crystal & space group & case & method & remark & surface IP [eV] \\
\hline
potassium uranate (K$_{2}$UO$_{4}$) & I4/mmm & (001) slab, 13.2 Å film & PBEsol & - & 4.01 \\
cesium copper tribromide (CsCuBr$_{3}$) & C222$_{1}$ & (001) slab, Br termination above Cu, from the bulk band edges & r2SCAN+rVV10 & - & 7.02 \\
Ca$_{2}$GaNbO$_{6}$ & C2/m & (111) slab, a half-occupied layer of O termination above a half-occupied layer of O and O, from the bulk band edges & r2SCAN & - & 7.18 \\
CaFe$_{3}$O$_{5}$ & Cmcm & (001) slab, CaO termination above O, from the bulk band edges & r2SCAN+U & - & 3.39 \\
Ba$_{2}$S$_{6}$Th & P4$_{2}$/nmc & (001) slab & r2SCAN+rVV10 & - & 5.08 \\
C$_{4}$H$_{8}$Cl$_{2}$NpO$_{3}$ & C2/c & (110) slab, H (out of HC) termination above H, C, a half-occupied layer of H, a half-occupied layer of C, a half-occupied layer of H, C, O, C (out of HC) and O, from the bulk band edges & r2SCAN+rVV10 & - & 5.89 \\
S$_{4}$ScTa & P2/m & nanosheet, 2 layers & r2SCAN+D3(BJ) & - & 6.37 \\
CrIrMgS$_{4}$ & Imma & (110) slab & r2SCAN & - & 5.06 \\
CaFe$_{2}$O$_{24}$P$_{6}$Sb$_{2}$ & R$\bar{3}$ & (0001) slab, Fe termination above 3 O, from the bulk band edges & r2SCAN+U & - & 8.47 \\
zinc phosphorus triselenide (Zn$_{2}$P$_{2}$Se$_{6}$) & R$\bar{3}$ & (10$\bar{1}$4) slab, Se (out of ZnSe$_{2}$) termination above ZnSe (out of ZnSe$_{2}$) and P, from the bulk band edges & r2SCAN+rVV10 & - & 5.84 \\
Ga$_{5}$In$_{3}$S$_{4}$Se$_{4}$ & Pm & nanosheet, 2 layers & rVV10 & doubtful & 5.74 \\
LiBeAs & P4/nmm & (001) surface, ending in Li over As, from the bulk band edges & r2SCAN & - & 3.20 \\